Task: estimate the r2SCAN result for intermetallic MgGa12Al6 (R-3).
Answer: optical dielectric constant (real part, 633 nm) -61 and optical dielectric constant (imaginary part, 633 nm) 18

Task: estimate the r2SCAN+rVV10 result for the tantalum ruthenium sulfide TaRuS4 (Amm2).
Answer: optical dielectric constant (real part, 633 nm) 17 and optical dielectric constant (imaginary part, 633 nm) 6.0

Q: What does r2SCAN give for intermetallic SrIrAl5 (P4/mmm)?
A: The optical dielectric constant (real part, 633 nm) is -3.7 and the optical dielectric constant (imaginary part, 633 nm) is 24.

Q: What does r2SCAN give for intermetallic YSc2Ag (P4mm)?
A: The optical dielectric constant (real part, 633 nm) is -3.3 and the optical dielectric constant (imaginary part, 633 nm) is 14.

Task: estimate the r2SCAN result for YCuBN (P4/nmm).
Answer: optical dielectric constant (real part, 633 nm) -4.1 and optical dielectric constant (imaginary part, 633 nm) 5.5

Q: What does r2SCAN give for intermetallic LaZr2Cu (P4mm)?
A: The optical dielectric constant (real part, 633 nm) is -7.8 and the optical dielectric constant (imaginary part, 633 nm) is 22.

Q: What does r2SCAN give for SrTl3 (Pm-3m)?
A: The optical dielectric constant (real part, 633 nm) is -20 and the optical dielectric constant (imaginary part, 633 nm) is 6.7.

Task: estimate the r2SCAN result for the indium tantalum sulfide InTaS2 (P-6m2).
Answer: optical dielectric constant (real part, 633 nm) 3.3 and optical dielectric constant (imaginary part, 633 nm) 10

Q: What does r2SCAN give for intermetallic LaCuGaAl2 (Imm2)?
A: The optical dielectric constant (real part, 633 nm) is -1.5 and the optical dielectric constant (imaginary part, 633 nm) is 28.

Q: What does r2SCAN give for intermetallic Y4NiAl12 (Im-3m)?
A: The optical dielectric constant (real part, 633 nm) is -0.06 and the optical dielectric constant (imaginary part, 633 nm) is 26.

Q: What does r2SCAN give for intermetallic CaCu2Al2 (I4/mmm)?
A: The optical dielectric constant (real part, 633 nm) is -12 and the optical dielectric constant (imaginary part, 633 nm) is 17.

Task: estimate the r2SCAN result for intermetallic Sc2Mg5In (Amm2).
Answer: optical dielectric constant (real part, 633 nm) -7.2 and optical dielectric constant (imaginary part, 633 nm) 20

Q: What does r2SCAN give for intermetallic MgPt6Bi (P4/mmm)?
A: The optical dielectric constant (real part, 633 nm) is 5.9 and the optical dielectric constant (imaginary part, 633 nm) is 34.

Task: estimate the r2SCAN result for SrCaPd2Al4 (Amm2).
Answer: optical dielectric constant (real part, 633 nm) -5.0 and optical dielectric constant (imaginary part, 633 nm) 11

Task: estimate the r2SCAN result for AcMg2Au (Cmcm).
Answer: optical dielectric constant (real part, 633 nm) -5.2 and optical dielectric constant (imaginary part, 633 nm) 26

Q: What does r2SCAN give for Yb2In3Ga (P3m1)?
A: The optical dielectric constant (real part, 633 nm) is 26 and the optical dielectric constant (imaginary part, 633 nm) is 42.

Q: What does r2SCAN give for intermetallic ScRu2Ga (P4/mmm)?
A: The optical dielectric constant (real part, 633 nm) is -0.86 and the optical dielectric constant (imaginary part, 633 nm) is 8.5.

Q: What does r2SCAN give for LuRuB4 (Pbam)?
A: The optical dielectric constant (real part, 633 nm) is 9.5 and the optical dielectric constant (imaginary part, 633 nm) is 15.

Q: What does r2SCAN give for intermetallic Cu3Au2Zn4 (C2/m)?
A: The optical dielectric constant (real part, 633 nm) is -12 and the optical dielectric constant (imaginary part, 633 nm) is 7.1.

Task: estimate the r2SCAN result for Pd8Si2P (C2/m).
Answer: optical dielectric constant (real part, 633 nm) 0.49 and optical dielectric constant (imaginary part, 633 nm) 20

Task: estimate the r2SCAN result for CaYS2 (P63/mmc).
Answer: optical dielectric constant (real part, 633 nm) -0.55 and optical dielectric constant (imaginary part, 633 nm) 2.2

Q: What does r2SCAN give for intermetallic LaY2Zr (R3m)?
A: The optical dielectric constant (real part, 633 nm) is -6.5 and the optical dielectric constant (imaginary part, 633 nm) is 23.

Q: What does r2SCAN give for the silver nickel selenide AgNi4Se8 (F-43m)?
A: The optical dielectric constant (real part, 633 nm) is -1.6 and the optical dielectric constant (imaginary part, 633 nm) is 14.

Task: estimate the r2SCAN result for ordered Sr0.5Ca0.5Ga2 (Imm2).
Answer: optical dielectric constant (real part, 633 nm) 9.5 and optical dielectric constant (imaginary part, 633 nm) 26